Task: estimate the DFT (r2SCAN) result for InLi<sub>4</sub>AsO<sub>6</sub> [#5].
Answer: ΔH<sub>f</sub> -1.95 eV/atom